When K2Sn2Se5S in P1 is calculated with PBEsol, the formation energy is -0.63 eV/atom. When C6H6CeNO8S in P-1 is calculated with r2SCAN+rVV10, the Ce 4f orbital occupancy per atom is 1.2, the mean energy of the filled cerium 4f states measured from the valence band edge is -0.31 eV, the C 2p orbital occupancy per atom is 2.4, the mean energy of the filled carbon 2p states measured from the valence band edge is -7.21 eV, the O 2p orbital occupancy per atom is 4.7 and the mean energy of the filled oxygen 2p states measured from the valence band edge is -5.69 eV. When CaMg2 in Fd-3m is calculated with r2SCAN, the reflectance dip wavelength is 440 nm and the R_min at the reflectivity dip is 53 %. We ran r2SCAN+rVV10 with HSE06 band edges on the point defect F_S in perovskite BaZrS3 in Pnma (4c position, (x, y, z) = (0.5, 0.25, 0.56), growth chemical potentials minimizing the defect's E_form) and found that its formation energy in the +1 charge state with the Fermi level at the valence band maximum is -1.38 eV and its formation energy in the 0 charge state with the Fermi level at the valence band maximum is 0.43 eV. When ZnBe4Te5 in I-4m2 is calculated with HSE06, the theoretical minimum direct band gap is 2.60 eV, the bandgap calculated with spin–orbit coupling (SOC) is 2.30 eV, the calculated density is 5.20 g/cm³ and the ΔE vs. competing phases is 16 meV per atom. We ran G0W0@PBEsol on CoNi2 in Immm and found that its excited-electron lifetime at 2 eV from one-shot GW on top of PBEsol is 2.9 fs, its inelastic mean free path λ for electrons at 2 eV from one-shot GW with a PBEsol starting point is 3.1 nm, its inelastic mean free path λ for electrons at 5 eV from one-shot GW with a PBEsol starting point is 1.8 nm, its G0W0/PBEsol hot-hole lifetime at 2 eV is 1.8 fs, its PBEsol+G₀W₀ inelastic mean free path (IMFP) of 2 eV holes is 0.4 nm and its PBEsol-based G₀W₀ electron inelastic mean free path ratio (majority over minority spin) at 2 eV is 7.9. When monolayer Bi2Se3 on graphite is calculated with r2SCAN+rVV10, the unrelaxed interfacial cleavage energy is 0.280 J m-2, the work function Φ of the contact is 4.325 eV and the vacuum level change (sheet-covered minus bare surface) is 0.485 eV. When Sc2PdZn5 in Cmcm is calculated with r2SCAN, the Vzz(Pd) is 12.5 ×10²¹ V/m², the Pd quadrupolar asymmetry parameter ηQ is 0.57, the magnitude of CQ(Pd) is 199 MHz and the highest Pd NQR frequency is 56.6 MHz.